r2SCAN+U gives rhombohedral Ni₂CrTi₃(PO₄)₆ [#146] an electrons per atom (filled shells, Ni 3d) of 8.2, a band centre from the valence band top (filled shells, Ni 3d) of -5.48 eV, an electrons per atom (filled shells, Cr 3d) of 4.0, a band centre from the valence band top (filled shells, Cr 3d) of -4.15 eV, an electrons per atom (filled shells, Ti 3d) of 2.0 and a band centre from the valence band top (filled shells, Ti 3d) of -5.78 eV. r2SCAN+rVV10 predicts that trigonal KLiIrBr₆ [#163] has an electrons per atom (filled shells, K 3p) of 6.0, a band centre from the Fermi level (filled shells, K 3p) of -12.64 eV, an electrons per atom (filled shells, Ir 5d) of 7.3, a band centre from the Fermi level (filled shells, Ir 5d) of -2.86 eV, an electrons per atom (filled shells, Br 4p) of 5.4 and a band centre from the Fermi level (filled shells, Br 4p) of -2.16 eV. r2SCAN+rVV10 gives monoclinic KTl₂OsCl₈ [#10] an electrons per atom (filled shells, K 3p) of 6.0, a band centre from the valence band top (filled shells, K 3p) of -12.69 eV, an electrons per atom (filled shells, Tl 6s) of 1.9, a band centre from the valence band top (filled shells, Tl 6s) of -3.54 eV, an electrons per atom (filled shells, Tl 6p) of 0.9 and an electrons per atom (filled shells, Os 5d) of 5.9. DFT-r2SCAN gives epsilon-dititanium nitride [#136] an electrons per atom (filled shells, Ti 3d) of 2.8, a band centre from the Fermi level (filled shells, Ti 3d) of -2.08 eV, an electrons per atom (filled shells, N 2p) of 4.1 and a band centre from the Fermi level (filled shells, N 2p) of -5.36 eV. DFT-r2SCAN predicts that orthorhombic ZnRh₃O₆ [#65] has an electrons per atom (filled shells, Zn 3d) of 9.9, a band centre from the Fermi level (filled shells, Zn 3d) of -5.71 eV, an electrons per atom (filled shells, Rh 4d) of 7.2, a band centre from the Fermi level (filled shells, Rh 4d) of -2.81 eV, an electrons per atom (filled shells, O 2p) of 4.9 and a band centre from the Fermi level (filled shells, O 2p) of -4.41 eV. r2SCAN+rVV10 predicts that monoclinic Ca₂MgSn₃Te₆ [#12] has an electrons per atom (filled shells, Sn 5s) of 1.9, a band centre from the valence band top (filled shells, Sn 5s) of -6.21 eV, an electrons per atom (filled shells, Sn 5p) of 1.8, an electrons per atom (filled shells, Te 5s) of 1.8, a band centre from the valence band top (filled shells, Te 5s) of -11.41 eV and an electrons per atom (filled shells, Te 5p) of 4.9. DFT-r2SCAN gives CaIrPt [Imma] an electrons per atom (filled shells, Ir 5d) of 8.2, a band centre from the Fermi level (filled shells, Ir 5d) of -2.65 eV, an electrons per atom (filled shells, Pt 5d) of 9.1 and a band centre from the Fermi level (filled shells, Pt 5d) of -3.61 eV. DFT-r2SCAN gives ZrTiRh2Sb2 [Pm] an electrons per atom (filled shells, Zr 4d) of 3.0, a band centre from the valence band top (filled shells, Zr 4d) of -2.24 eV, an electrons per atom (filled shells, Ti 3d) of 2.8, a band centre from the valence band top (filled shells, Ti 3d) of -1.63 eV, an electrons per atom (filled shells, Rh 4d) of 8.4 and a band centre from the valence band top (filled shells, Rh 4d) of -2.84 eV.